First-principles data

Q: What does HSE06 give for BaCaMg$_{2}$Au$_{4}$Sn$_{2}$ (space group C222, orthorhombic)?
A: The volume of the unit cell is 491.0 Å³ and the number of formula units Z is 2.

Q: What does SOGGA give for Ag$_{2}$Te (space group P2$_{1}$2$_{1}$2$_{1}$, orthorhombic)?
A: The volume of the unit cell is 259.0 Å³, the number of formula units Z is 4 and the volume per atom is 21.58 Å³.

Q: What does r2SCAN give for KRbCd$_{2}$O$_{3}$ (space group R$\bar{3}$m, rhombohedral)?
A: The volume of the unit cell (hexagonal axes) is 578.0 Å³, the number of formula units Z is 3 and the volume per atom is 27.52 Å³.

Task: estimate the r2SCAN+D3(BJ) result for NaTaO2 (space group P63/mmc).
Answer: volume of the unit cell 85.45 Å³ and number of formula units Z 2

Task: estimate the r2SCAN result for MgCo$_{5}$Al$_{4}$ (space group C2/m, monoclinic).
Answer: volume of the unit cell (Z = 2) 231.2 Å³ and volume per atom 11.56 Å³

Q: What does PBEsol give for Ba2AgSbO6 (space group I4/m)?
A: The volume of the unit cell is 287.9 Å³ and the number of formula units Z is 2.

Q: What does vdW-DF-cx give for spinel CdIn$_{2}$O$_{4}$?
A: The volume of the unit cell (56 atoms) is 799.5 Å³.

Task: estimate the HSE06 result for FeCo$_{2}$PdN (space group P4/mmm, tetragonal).
Answer: volume of the unit cell 57.53 Å³ and number of formula units Z 1

Task: estimate the r2SCAN result for DyCoGa5 (space group P4/mmm).
Answer: volume of the unit cell 117.7 Å³, number of atoms in the cell 7 and volume per atom 16.81 Å³

Q: What does r2SCAN+rVV10 give for CrTaAs$_{2}$ (space group P$\bar{3}$m1, trigonal)?
A: The volume of the unit cell is 68.74 Å³, the number of atoms in the cell is 4 and the volume per atom is 17.19 Å³.

Q: What does PBE give for Sb$_{2}$O$_{3}$ (space group Pnma, orthorhombic)?
A: The volume of the unit cell is 411.2 Å³ and the number of atoms in the cell is 20.

Q: What does PET-OMAD-S+D3(BJ) (machine-learned potential) give for HfSi$_{2}$O$_{6}$ (space group C2, monoclinic)?
A: The volume of the unit cell (18 atoms) is 262.1 Å³.